Q: What does HSE06@PBE give for BaPbHfZrO6 (Pmmm)?
A: The calculated smallest direct gap is 4.836 eV.

Task: estimate the r²SCAN result for KAg4Cl5 (I-4).
Answer: calculated minimum direct band gap 2.21 eV

Q: What does GGA-PBEsol give for AuAlTe2 (R-3m)?
A: The DOS within ~0.2 eV of EF is 0.454 states/eV per atom and the ⟨vF⟩ is 7.129 10⁵ m/s.

Task: estimate the GGA-PBEsol result for EuSeO3 (P-1).
Answer: non-f band gap (PBEsol, valence from the Hubbard-I limit) 4.2 eV

Task: estimate the GGA-PBEsol result for lithium niobite (LiNbO2) ((0001) plane strained biaxially by -0.75%) (remark: without LO-TO splitting).
Answer: ω_max(Γ) 714 cm^-1

Task: estimate the r²SCAN result for Cr3Mn5As8 (C2/m).
Answer: highest magnetic moment on any atom 3.79 μ_B, saturation magnetisation μ_0M_s 1.16 T, modulus of the electron spin polarization P(EF) 19 % and E(lowest non-FM order) − E(FM) 23 meV per magnetic atom

Task: estimate the r²SCAN result for SrSb (P63/mmc).
Answer: density 4.64 g cm⁻³, energy above the lowest-energy combination of other phases -17 meV atom⁻¹ and cohesive energy (E_coh) 3.34 eV/atom

Task: estimate the r2SCAN+rVV10 result for Ba2N3 (P-1) (remark: the magnetic order is undecided).
Answer: magnetic moment 0.10 Bohr magnetons per atom